Computed values

Q: What does GGA-PBEsol give for Rb<sub>2</sub>Li<sub>2</sub>ZrS<sub>4</sub> (space group C2)?
A: The energy relative to the C222 ordering with 100% unlike pairs is 115.7 meV atom⁻¹.